crystal; symmetry; functional; result
Gd6Ni2Sn; Immm; DFT-r2SCAN; "smallest nickel–nickel separation d_min 2.53 angstrom; minimum Gd–Ni interatomic distance 2.80 angstrom; minimum Gd–Sn interatomic distance 3.11 angstrom"
La5 Pd6; Cmmm; DFT-r2SCAN; "smallest palladium–palladium separation d_min 2.66 angstrom; minimum La–Pd interatomic distance 2.99 angstrom"
Y3In; P63/mmc; DFT-r2SCAN; "smallest yttrium–yttrium separation d_min 3.36 angstrom; minimum Y–In interatomic distance 3.42 angstrom"
LaIrBr; P-3m1; r2SCAN+rVV10; "smallest iridium–iridium separation d_min 2.51 angstrom; minimum La–Br interatomic distance 3.13 angstrom; minimum La–Ir interatomic distance 3.13 angstrom"
Tl3DySc2S6; C2/m; DFT-r2SCAN; "minimum Sc–S interatomic distance 2.61 angstrom; minimum Dy–S interatomic distance 2.72 angstrom; minimum Tl–S interatomic distance 3.16 angstrom"
La5PdSn2; Pbam; DFT-r2SCAN; "minimum La–Pd interatomic distance 2.96 angstrom; minimum La–Sn interatomic distance 3.32 angstrom"
La1 Rh2 Sb2; P4/nmm; DFT-r2SCAN; "minimum Rh–Sb interatomic distance 2.60 angstrom; minimum La–Rh interatomic distance 3.45 angstrom"
Ca1 O6 Pu1 Ti1; P-31c; DFT-r2SCAN; "minimum Ti–O interatomic distance 1.97 angstrom; minimum Pu–O interatomic distance 2.06 angstrom; minimum Ca–O interatomic distance 2.40 angstrom"
NaCaFe2Cl8; P-1; r2SCAN+U+rVV10; "minimum Fe–Cl interatomic distance 2.23 angstrom; minimum Ca–Cl interatomic distance 2.71 angstrom; minimum Na–Cl interatomic distance 2.78 angstrom"
C11H11N3O6S; Cc; r2SCAN+rVV10; "smallest carbon–carbon separation d_min 1.37 angstrom; minimum O–S interatomic distance 1.46 angstrom"
Ni3 P1; Pnma; DFT-r2SCAN; minimum Ni–P interatomic distance 2.21 angstrom
Pt7 Zn3; C2/m; DFT-r2SCAN; "minimum Pt–Zn interatomic distance 2.67 angstrom; smallest platinum–platinum separation d_min 2.72 angstrom"